At the r2SCAN meta-GGA level, boron in the (001) face of silicon at +3 percent strain with the arsenic chemical potential set to Δμ = −0.055 eV shows an E$_{surf}$ of 0.584 J/m², a clearing chemical potential of -0.896 eV, a mean surface stress of 2.00 N/m, a chemical-potential margin to the nearest phase boundary of 0.78 eV and a segregation energy (E$_{segr}$) of 0.0992 eV.
At the VASP (PBE) level, silicon in the (001) face of germanium at +3 percent strain with the iodine chemical potential set to Δμ = −0.05 eV shows an E$_{surf}$ of 0.349 J/m², a clearing chemical potential of -0.610 eV, a chemical-potential margin to the nearest phase boundary of 0.44 eV and a segregation energy (E$_{segr}$) of -0.101 eV.